PBE+U predicts that RbMn3TaO9 (No. 188) has a unit cell volume of 483.8 Å³ and a number of atoms in the cell of 28. B3PW91 gives CaZnPH (No. 166) a unit cell volume (hexagonal axes, 24 atoms) of 404.5 Å³. r2SCAN meta-GGA predicts that Sc6O5 (No. 12) has a unit cell volume (22 atoms) of 266.0 Å³. r2SCAN meta-GGA gives Ti2RhSi2 (P4/mbm) a unit cell volume of 145.2 Å³ and a number of atoms in the cell of 10. PBE+D3(BJ) gives As2Sb2SeTe5 (Cm) a unit cell volume of 567.1 Å³, a number of formula units Z of 2 and a volume per atom of 28.35 Å³. r2SCAN+D3(BJ) gives SrMgAgSn2 (No. 119) a unit cell volume (Z = 2) of 259.7 Å³. SevenNet-0+D3(BJ) (machine-learned potential) predicts that SrReF6 (No. 148) (remark: doubtful: it relaxed to a cell whose proportions differ from the given one's by over 8%) has a unit cell volume (hexagonal axes, 24 atoms) of 416.0 Å³. PET-OMat-S (machine-learned potential) gives CoI2O6 (No. 4) a unit cell volume of 278.4 Å³, a number of atoms in the cell of 18 and a volume per atom of 15.47 Å³.